1. SnReSTe3 in P3m1: r2SCAN+rVV10 cell volume V 150.0 Å³, number of atoms in the cell 6
2. YGeBi in Cmcm: SevenNet-l3i5 (machine-learned potential) cell volume V (Z = 4) 315.0 Å³, volume per atom 26.25 Å³
3. Sr7MgTa32O88 in P312, #149: r2SCAN cell volume V 1668 Å³, number of atoms in the cell 128
4. Hf3Ti2Ga3H in P63/mcm, #193: r2SCAN cell volume V (18 atoms) 288.9 Å³
5. Hf3N4 in Fd-3m, #227: SevenNet-0 (machine-learned potential) cell volume V 742.9 Å³, number of atoms in the cell 56
6. WNbSe2Te2 in P3m1: PBE+D3(BJ) cell volume V (6 atoms) 136.2 Å³
7. In2NP in P3m1, #156: PBE cell volume V (Z = 1) 83.94 Å³, volume per atom 20.98 Å³
8. Sr3Pd3In8 in C2/m, #12: r2SCAN cell volume V 685.4 Å³, number of formula units Z 2
9. YFeAl in Imma, #74: r2SCAN cell volume V 224.0 Å³, number of formula units Z 4
10. La4Mg3Fe2 in P2/m, #10: r2SCAN cell volume V 251.5 Å³, number of formula units Z 1
11. Mg5CdO6 in Cm, #8: SevenNet-0 (machine-learned potential) cell volume V (24 atoms) 292.3 Å³
12. Y3O4 in C2/m, #12: r2SCAN+rVV10 cell volume V 415.2 Å³, number of atoms in the cell 28, volume per atom 14.83 Å³
13. Mo3Fe2 in P4/mmm, #123: SevenNet-l3i5 (machine-learned potential) cell volume V (Z = 2) 137.6 Å³, volume per atom 13.76 Å³
14. Co2Pt in P-3m1: MEAM (force field) cell volume V (Z = 1) 38.34 Å³
15. Mo3Te2Se4 in P3m1, #156: r2SCAN+rVV10 cell volume V 206.1 Å³, number of atoms in the cell 9
16. Sn8Ge3Pb5 in Pm: r2SCAN cell volume V (Z = 1) 557.7 Å³, volume per atom 34.86 Å³
17. MgCdBe2Te4 in P3m1, #156: PET-OMat-S (machine-learned potential) cell volume V (8 atoms) 230.0 Å³
18. YGaSe3 in Pnma: r2SCAN cell volume V 461.7 Å³, number of formula units Z 4, volume per atom 23.08 Å³
19. Hg3Sb2AsP3 in Cm: rVV10 cell volume V (18 atoms) 510.9 Å³, volume per atom 28.38 Å³
20. PtGe3O8 in C2/m, #12: PBEsol cell volume V 235.0 Å³, number of atoms in the cell 24, volume per atom 9.790 Å³
21. PtNiCu2 in P4/mmm: vdW-DF3-opt1 cell volume V (Z = 1) 48.61 Å³
22. Hf3Ni4Ge2Si2 in Immm, #71: r2SCAN+rVV10 cell volume V 310.3 Å³, number of atoms in the cell 22, volume per atom 14.10 Å³
23. Cs2SrIrO6 in Fm-3m, #225: r2SCAN cell volume V (40 atoms) 672.8 Å³
24. NbOBr2I in C2/m: SevenNet-l3i5+D3(BJ) (machine-learned potential) cell volume V (20 atoms) 550.9 Å³, volume per atom 27.55 Å³